{"formula": "GaAl₃O₆", "sg": "#148", "xc": "PBEsol", "unit cell volume (hexagonal axes) [Å³]": 283.0, "number of formula units Z": 3, "volume per atom [Å³]": 9.434}
{"formula": "Cs₄HgCdTe₂", "sg": "#166", "xc": "PET-OMAD-S (machine-learned potential)", "unit cell volume (hexagonal axes, 24 atoms) [Å³]": 1019}
{"formula": "Zn₃CoF₈", "sg": "#12", "xc": "MACE-MPA-0 (machine-learned potential)", "unit cell volume [Å³]": 295.3, "number of atoms in the cell": 24}
{"formula": "LiCuAl2Se2S2", "sg": "C2", "xc": "HSE06", "cell volume (16 atoms) [Å³]": 330.3}
{"formula": "cubic magnesium metasilicate perovskite", "xc": "r2SCAN", "cell volume (Z = 1) [Å³]": 42.45}
{"formula": "ordered Ge₀.₇₅Si₀.₂₅O₂", "sg": "#121", "xc": "r2SCAN", "unit cell volume (24 atoms) [Å³]": 275.8}
{"formula": "Sc₆Te₄S", "sg": "#12", "xc": "PBEsol", "unit cell volume [Å³]": 530.1, "number of formula units Z": 2, "volume per atom [Å³]": 24.09}
{"formula": "YSc₃Pd₄", "sg": "#123", "xc": "r2SCAN", "volume of the conventional unit cell [Å³]": 150.1, "number of formula units Z": 1}